First-principles data

Compound; Symmetry; experiment; Functional; Remark; ΔH_f [eV/atom]
C23H12F3NO6S4; P-1; -; rVV10; -; -0.38
Pa4NpO10; R-3m; -; r2SCAN meta-GGA; -; -3.85
Mg3MnS4; P2/c; -; r2SCAN meta-GGA; -; -1.52
Cd2HgSe2Te; Imm2; -; DFT-LDA; doubtful: it includes the strain energy of another functional's geometry; -0.36
NiVF6; R-3; -; r²SCAN+U; -; -2.75
Ba2Zn2Sb2O; P63/mmc; -; r²SCAN+rVV10; -; -1.35
Ti6RhTe2; P-62m; -; r2SCAN meta-GGA; -; -0.54
full-Heusler Fe2MnSi; -; -; optB88-vdW; -; -0.29
antifluorite Li2O; -; formation enthalpy = -2.058 eV/atom (fluorite type, 298 K); r2SCAN meta-GGA; -; -1.98
Zr2V2PtSe10; P3m1; -; r²SCAN+rVV10; -; -1.02
MnIn23As8Se23Br; Cm; -; r²SCAN+rVV10; -; -0.58
FeRh4CuIn2; P4/mmm; -; r2SCAN meta-GGA; -; -0.31
Ni4InSn2Sb; Pmm2; -; PET-OMat-S (machine-learned potential); -; -0.14
Mg14GaSn; P4/mmm; -; r2SCAN meta-GGA; -; -0.04
Cs2GeO3; P63; -; DFT (PBEsol); -; -1.76
Ba3Nb4O12; P4/mmm; -; r2SCAN meta-GGA; -; -3.11
Li2Sn5; P4/mbm; -; r2SCAN meta-GGA; -; -0.15
Ba4InGa; P4/mmm; -; r²SCAN+rVV10; -; -0.36
SrPdAuSi2; I-4m2; -; r2SCAN meta-GGA; -; -0.64
CaH4SeO6; C2/c; formation enthalpy = -407.9 kcal/mol (298 K); MACE-MPA-0 (machine-learned potential); -; -1.52
Rh4As4Te3Se; R3; -; mBEEF; doubtful: it includes the strain energy of another functional's geometry; -0.63
MnPd3O8; R-3m; -; HSE06 hybrid DFT; -; -0.56
Na3AsS4; Pmn21; -; r2SCAN meta-GGA; -; -0.89
Cr3SnS8; R-3m; -; r2SCAN meta-GGA; -; -0.65